Calculated properties

Crystal & Symmetry & Theory & Result \\
\hline
K$_{2}$Au$_{2}$ThSe$_{4}$ & C2/m, monoclinic & r2SCAN+rVV10 & VBM-referenced center of mass of the occupied Th 5f partial DOS -1.86 eV; electron occupation of the 4p subshell per selenium atom 4.7; VBM-referenced center of mass of the occupied Se 4p partial DOS -2.93 eV \\
Cs$_{3}$TlCa$_{2}$Br$_{9}$ & P-3m1, trigonal & r2SCAN+rVV10 & VBM-referenced center of mass of the occupied Br 4p partial DOS -2.25 eV \\
Cs$_{2}$BaThS$_{4}$ & P2/m, monoclinic & r2SCAN+rVV10 & VBM-referenced center of mass of the occupied Th 5f partial DOS -0.79 eV; electron occupation of the 3p subshell per sulfur atom 5.1; VBM-referenced center of mass of the occupied S 3p partial DOS -1.11 eV \\
Cs$_{2}$AgLuBr$_{6}$ & Fm-3m, cubic & r2SCAN+rVV10 & VBM-referenced center of mass of the occupied Lu 4f partial DOS -3.86 eV; electron occupation of the 4p subshell per bromine atom 5.5; VBM-referenced center of mass of the occupied Br 4p partial DOS -1.81 eV \\
Fr2PbPoSe & P21/m & r2SCAN+rVV10 & VBM-referenced center of mass of the occupied Se 4p partial DOS -1.20 eV \\
LiInNb$_{3}$Cl$_{9}$ & P-1, triclinic & r2SCAN & VBM-referenced center of mass of the occupied Cl 3p partial DOS -4.47 eV \\
Cu$_{2}$MgSnTe$_{4}$ & I-4, tetragonal & r2SCAN+rVV10 & VBM-referenced center of mass of the occupied Te 5s partial DOS -11.65 eV; electron occupation of the 5p subshell per tellurium atom 4.7; VBM-referenced center of mass of the occupied Te 5p partial DOS -3.10 eV \\
PbFe$_{2}$Cl$_{8}$ & C2/m, monoclinic & r2SCAN+U+rVV10 & VBM-referenced center of mass of the occupied Cl 3p partial DOS -1.57 eV \\
FrCeCuS3 & Cmcm & r2SCAN+rVV10 & VBM-referenced center of mass of the occupied S 3p partial DOS -2.36 eV \\
Sn3S2Cl2 & C2/m & r2SCAN+rVV10 & VBM-referenced center of mass of the occupied Cl 3p partial DOS -3.66 eV \\
Ba$_{2}$NpS$_{4}$ & Pbam, orthorhombic & r2SCAN+rVV10 & VBM-referenced center of mass of the occupied S 3p partial DOS -1.90 eV \\
In$_{6}$ICl$_{5}$ & C2/m, monoclinic & r2SCAN+rVV10 & VBM-referenced center of mass of the occupied Cl 3p partial DOS -3.73 eV \\
Cs2UI5Cl & I4mm & r2SCAN+U & VBM-referenced center of mass of the occupied I 5p partial DOS -1.20 eV; electron occupation of the 3p subshell per chlorine atom 5.4; VBM-referenced center of mass of the occupied Cl 3p partial DOS -2.66 eV \\
TlFe$_{2}$Cl$_{6}$ & C2, monoclinic & r2SCAN+U+rVV10 & VBM-referenced center of mass of the occupied Cl 3p partial DOS -2.63 eV \\
K$_{2}$Au$_{2}$PaTe$_{4}$ & C2/m, monoclinic & r2SCAN+rVV10 & VBM-referenced center of mass of the occupied Pa 5f partial DOS -0.72 eV; electron occupation of the 5s subshell per tellurium atom 1.8; VBM-referenced center of mass of the occupied Te 5s partial DOS -11.31 eV; electron occupation of the 5p subshell per tellurium atom 4.5; VBM-referenced center of mass of the occupied Te 5p partial DOS -2.62 eV \\
Fe2SnBr8 & C2/m & r2SCAN+U+rVV10 & VBM-referenced center of mass of the occupied Br 4p partial DOS -2.20 eV \\